First-principles data

DFT-PBEsol predicts that TaGa3 (I4/mmm) (on the lattice of TaAl3) has a resistivity from phonons at 300 K (in the basal plane) of 32.37 μΩ cm, a resistivity from phonons at 300 K (along c) of 39.23 μΩ cm, an electron-phonon coupling constant λ of 0.216 and an electrons' mean free path at 300 K of 12.96 nm.
DFT-PBEsol gives HfNbCN (I41md) (on the lattice of TiNbCN) a resistivity from phonons at 300 K (in the basal plane) of 12.22 μΩ cm, a resistivity from phonons at 300 K (along c) of 34.05 μΩ cm, an electron-phonon coupling constant λ of 0.617 and an electrons' mean free path at 300 K of 5.670 nm.